Computed values

With DFT-r2SCAN, we obtain for KRbTe in P6$_{3}$/mmc a magnetic moment of 0.0 μ_B/atom. With PET-MAD-S 1.6+D3(BJ) (machine-learned potential), we obtain for an ultrathin sheet of 3R-WS$_{2}$ in R3m (1 layer) a cleaving energy of 0.5 J m-2. With DFT-r2SCAN, we obtain for InTe in R3m a ΔE$_{f}$ of -0.5 eV/atom. As measured, InTe (I4/mcm) has a formation enthalpy of -17.2 kcal/mol (298 K). Calculations on Ru$_{2}$Mo in I4/mmm with DFT-r2SCAN yield a lattice constant a of 2.710 angstrom, a lattice parameter c of 11.65 angstrom, a crystallographic density D$_{x}$ of 11.56 g cm⁻³ and a mean nearest-neighbour distance of 2.665 angstrom. Calculations on Zn(HCO$_{2}$)(OH) in Cc (gap: HSE06, wavelength: 589, thickness: 500) with r2SCAN with independent particles and HSE06's gap yield an IPA optical dielectric constant of 2.60. With DFT-r2SCAN, we obtain for cubic double perovskite IrNiSr$_{2}$O$_{6}$ a maximum local magnetic moment of 1.71 μ_B, a J$_{s}$ of 0.00 T and an E(lowest non-FM order) − E(FM) of -1 meV per magnetic atom. With r2SCAN+rVV10, we obtain for ScGeO$_{2}$N in R3m a ΔE$_{f}$ of -2.2 eV/atom. With DFT-HSE06, we obtain for AgBa$_{2}$NaH$_{6}$ in Fm-3m a calculated minimum direct energy gap of 1.84 eV. Calculations on MoN in Pnma with DFT-r2SCAN yield a crystallographic density D$_{x}$ of 9.08 g cm⁻³, an E$_{coh}$ of 5.72 eV/atom and a density of states at the Fermi level of 0.35 per eV per atom. Experiment gives MoN (hexagonal) a density of 9.18 g/cm³ (theoretical (full) density). Calculations on BeZrB in P-6m2 with DFT-PBEsol yield a superconducting coherence length in the clean limit of 1189 nm, a λ × mean-squared phonon energy of 852 meV², a London penetration depth λ$_{L}$ in the clean limit of 43 nm and a logarithmic average phonon frequency ω$_{log}$ of 36.6 meV. Calculations on tetragonal VLaO$_{4}$ (+2% biaxial strain in the (100) plane, other dimensions held) with DFT-PBE yield a calculated minimum vertical band gap of 2.933 eV. With the Bethe-Salpeter equation (on r2SCAN's bands), we obtain for HgBeBr4 in P-42c a BSE-calculated electron–hole binding energy of the lowest-lying spin-singlet exciton of 0.325 eV, an energy of the first bright exciton relative to the lowest singlet exciton of 0.000 meV, an oscillator strength of the first bright exciton along its strongest polarization direction of 2.3 per nm³ and a singlet–triplet exchange splitting of the lowest exciton of 324.3 meV. Calculations on Hf3NbC4 in Pm-3m with PET-OMAD-S (machine-learned potential) yield a volume per atom of 12 Å³/atom. Calculations on Cu3TaS4 in I-42m with DFT-PBEsol yield a lowest optical-branch frequency at the BZ center (negative for an imaginary mode) of 61.28 cm⁻¹. With DFT-r2SCAN, we obtain for CrIrK$_{6}$F$_{12}$ in R-3m a maximum local spin moment of 2.746 μ_B. Calculations on Al$_{3}$PbTe$_{4}$ in P-3m1 with r2SCAN+rVV10 yield a ΔE$_{f}$ of -0.4 eV/atom. Calculations on CuYS$_{2}$ in Pnma (compare: structure) with BEEF-vdW against the same structure yield a BEEF-vdW energy relative to the lower-energy structure reported in its trial of -11 meV per atom. Calculations on pyrite-type RhSe$_{2}$ in Pa-3 with DFT-PBE yield a DOS within ~0.4 eV of E$_{F}$ of 0.673 states/eV per atom. Calculations on NiMnO$_{2}$(110) in P4/mmm (4.4 Å film) with DFT-PBE (remark: not the ground state) yield a mean nearest-neighbour distance of 2.111 angstrom, a height difference between the highest and lowest nuclei in the film of 2.285 angstrom and a shortest nearest-neighbor distance of 2.110 angstrom. With DFT-r2SCAN, we obtain for RhEuSi$_{3}$ in I4mm a maximum local magnetic moment of 6.66 μ_B, a J$_{s}$ of 0.00 T, an abs(P(E$_{F}$)) of 0.0 % and an E(lowest non-FM order) − E(FM) of -9 meV per magnetic atom. Calculations on BaTlCsTe$_{3}$ in Cmcm with DFT-PBE yield a crystallographic density D$_{x}$ of 4.98 g cm⁻³, an energy above the lowest-energy combination of other phases of 43 meV per atom and an E$_{coh}$ of 2.93 eV/atom. Calculations on CdLi$_{2}$OCl$_{2}$ in Cmc2$_{1}$ with DFT-r2SCAN yield a volume per atom of 18 Å³/atom. With DFT-r2SCAN, we obtain for Ag2PbGeS4 in Ama2 a crystallographic density D$_{x}$ of 5.68 g cm⁻³, an energy above the lowest-energy combination of other phases of -1 meV per atom and an E$_{coh}$ of 3.44 eV/atom. With DFT-r2SCAN, we obtain for SnSe in Pmn2$_{1}$ an electron density-of-states effective mass of 0.40 m_e, a m*$_{e}$ along the lightest axis of 0.16 m_e, an electron effective mass in the heaviest direction of 0.65 m_e, a CB to CB+1 separation ΔE at the CBM k-point of 0.67 eV, a hole density-of-states effective mass of 1.91 m_e and a lowest hole effective mass in any crystal direction of 0.21 m_e. In the lab, SnSe (orthorhombic, distorted NaCl, Pnma) shows a hole mass of 0.15 m_e. With PET-OMat-S (machine-learned potential), we obtain for In$_{2}$BAsSb$_{2}$ in I-4m2 a VRH shear modulus G of 24.56 GPa, a Hill Young's modulus E$_{H}$ of 63.96 GPa, an elastic modulus C$_{11}$ of 82.10 GPa, an elastic modulus C$_{12}$ of 34.75 GPa, an elastic modulus C$_{13}$ of 41.75 GPa and an elastic modulus C$_{33}$ of 84.55 GPa. With DFT-PBEsol, we obtain for BPS4 in I-4 a static dielectric constant of 8. Calculations on CoFeMnSi$_{6}$ in Pmm2 with DFT-r2SCAN yield a crystallographic density D$_{x}$ of 5.03 g cm⁻³, an E$_{coh}$ of 4.75 eV/atom and a density of states at the Fermi level of 0.224 per eV per atom. With DFT-r2SCAN, we obtain for V$_{2}$Fe$_{3}$NiO$_{8}$ in C2/m a ΔE$_{f}$ of -1.9 eV/atom. Calculations on Sn$_{2}$Y in Cmcm with DFT-r2SCAN yield a crystallographic density D$_{x}$ of 6.85 g cm⁻³, an energy above the lowest-energy combination of other phases of -20 meV per atom, an E$_{coh}$ of 4.19 eV/atom and a density of states at the Fermi level of 0.39 per eV per atom. Calculations on KTlSe2 in I-42d with DFT-r2SCAN yield a crystallographic density D$_{x}$ of 4.89 g cm⁻³, an energy above the lowest-energy combination of other phases of 42 meV per atom and an E$_{coh}$ of 2.76 eV/atom. With DFT-PBE, we obtain for Lu$_{2}$BaF$_{8}$ in I-42m a crystallographic density D$_{x}$ of 6.52 g cm⁻³ and an E$_{coh}$ of 5.41 eV/atom. Calculations on TlRb$_{2}$CsSe$_{2}$ in Pmn2$_{1}$ with r2SCAN+rVV10 yield a bulk elastic modulus of 18 GPa.